Computed values

MACE-MPA-0 (machine-learned potential) predicts that SnAg7 (Fm-3m) (remark: without LO-TO splitting) has a highest optical phonon frequency at Γ of 136 cm^-1. DFT-PBEsol predicts that TiCuF6 (Fm-3m) has a wavenumber of the lowest-lying optical phonon at the Brillouin zone centre (negative if imaginary) of -37.33 cm^-1. DFT-r2SCAN predicts that Be2SeS (I-42d) has an elastic constant C11 of 149 GPa, an elastic constant C12 of 57.7 GPa, an elastic constant C13 of 58.0 GPa, an elastic constant C33 of 149 GPa, an elastic constant C44 of 78.8 GPa and an elastic constant C66 of 78.4 GPa. r2SCAN+rVV10 predicts that C4H14MnN8O6 (P-1) has a B/G ratio of 2.88, a compressional wave velocity of 4.52 km s⁻¹, a transverse acoustic velocity of 2.20 km s⁻¹, a mean acoustic wave velocity of 2.48 km s⁻¹, a Debye characteristic temperature of 350 K and a lower limit of lattice thermal conductivity of 1.1 W/(m·K). DFT-r2SCAN predicts that Sr3BaSi2 (Pmc21) (at 600 K) has a phonon thermal conductivity in the a direction inside one 100 nm grain of 0.56 W/(m·K), a grain-interior phonon thermal conductivity parallel to b at 100 nm grain size of 0.52 W/(m·K) and an intragrain lattice thermal conductivity along c for a grain size of 100 nm of 0.50 W/(m·K). DD-RSH-CAM predicts that a Cu_i center in rutile SnO2 has a photoluminescence linewidth at 300 K for recombination of a conduction-band electron with the defect in charge state +3 of 0.73 eV. DFT-HSE06 predicts that Mg on Al's site next to Sr on La's site in rhombohedral LaAlO3 (R-3c) (remark: the host may rearrange around Mg_Al–Sr_La(+1); a level of Mg_Al–Sr_La may be missing) has a spin magnetic moment in the +1 charge state of 1 Bohr magnetons. DFT-r2SCAN predicts that PdTe5 (P2/m) has a calculated energy gap of 0.0 eV.